We ran r²SCAN on W35C37 [P3m1, no. 156] and found that its magnetic moment is 0.00 μB per formula unit.
When Tl2CuAu3Se3 [P2/c, no. 13] is calculated with r²SCAN+rVV10, the magnetic moment is 0.00 μB per formula unit.
We ran r²SCAN on TiW8Si [Cmmm, no. 65] and found that its magnetic moment is 0.00 μB per formula unit.
We ran PBE+U on NaCaMnF6 [C2/c, no. 15] (remark: another spin order may be lower) and found that its magnetic moment is 4.00 μB per formula unit.
We ran r²SCAN+rVV10 on CdBe4Te5 [Imm2, no. 44] and found that its magnetic moment is 0.00 μB per formula unit.
When MnRh2Te4 [Fd-3m, no. 227] is calculated with r²SCAN+rVV10, the magnetic moment is 0.00 μB per formula unit.
When HfMnNiZn2Ge4 [P3m1] is calculated with r²SCAN, the magnetic moment is 0.10 μB per formula unit.
When NpRh2Ge2 [I4/mmm, no. 139] is calculated with MGGAC, the magnetic moment is 3.74 μB per formula unit.
When Li2W2O7 (lithium ditungstate) [C2, no. 5] is calculated with r²SCANh, the magnetic moment is 0.00 μB per formula unit.
When FeCuSi [Cmcm, no. 63] is calculated with HISS, the magnetic moment is 0.00 μB per formula unit.
We ran GGA-PBE on CdBe3Te4 [I-42m, no. 121] and found that its magnetic moment is 0.00 μB per formula unit.
We ran r²SCAN+U on CdZn8Fe3(PO4)8 [P-1, no. 2] (remark: the magnetic order is undecided) and found that its magnetic moment is 12.00 μB per formula unit.
When CsMnTiBr6 [C2, no. 5] is calculated with r²SCAN+U+rVV10, the magnetic moment is 6.00 μB per formula unit.
When B2 TmZn is calculated with LDA (remark: another spin order may be lower), the magnetic moment is 1.19 μB per formula unit.
When KHf4Nb8C8Se8 [P3m1] is calculated with r²SCAN, the magnetic moment is 0.00 μB per formula unit.
We ran r²SCAN on BaMnSbSe4 [C2/m, no. 12] and found that its magnetic moment is 0.00 μB per formula unit.
When BaRh [P-3m1, no. 164] is calculated with r²SCAN, the magnetic moment is 0.7 μB per formula unit.
When Sr2PtRuO6 [C2/m] is calculated with r²SCAN, the magnetic moment is 0.00 μB per formula unit.
We ran BEEF-vdW on MnCu2 [P21/m] and found that its magnetic moment is 0.00 μB per formula unit.
When Fe3Co3Pt2 [Fmmm, no. 69] is calculated with r²SCAN (remark: doubtful: it relaxed to a cell whose proportions differ from the given one's by over 8%; another spin order may be lower), the magnetic moment is 15.64 μB per formula unit.
When MgPd [P4/mmm, no. 123] is calculated with r²SCAN, the magnetic moment is 0.00 μB per formula unit.
When Sc2O2S (scandium oxysulfide) [P63/mmc, no. 194] is calculated with r²SCAN, the magnetic moment is 0.00 μB per formula unit.
We ran GGA-PBEsol on Ti2Re [I4/mmm, no. 139] and found that its magnetic moment is 0.00 μB per formula unit.
We ran r²SCAN on U2Si [P6/mmm, no. 191] and found that its magnetic moment is 0.00 μB per formula unit.
We ran r²SCAN+SOC on CsNdS2 [R-3m, no. 166] (remark: other calculations of this phase find no net moment) and found that its magnetic moment is 2.99 μB per formula unit.
When Bi2RuFeO6 [R3, no. 146] is calculated with GGA-PBEsol (remark: another spin order may be lower), the magnetic moment is 5.00 μB per formula unit.
We ran r²SCAN on Sc3Ag [Imma, no. 74] and found that its magnetic moment is 0.00 μB per formula unit.
We ran GGA-PBE on RbCaAs [P4/nmm, no. 129] and found that its magnetic moment is 0.00 μB per formula unit.
When Cu2CdSiS4 [I-42m, no. 121] is calculated with r²SCAN+rVV10, the magnetic moment is 0.00 μB per formula unit.
When V6ZnSn [Pm-3] is calculated with r²SCAN, the magnetic moment is 0.00 μB per formula unit.
We ran r²SCAN on cubic perovskite lead titanate and found that its magnetic moment is 0.00 μB per formula unit.
When YMgRh2IrZn [Cmc21, no. 36] is calculated with r²SCAN, the magnetic moment is 0.00 μB per formula unit.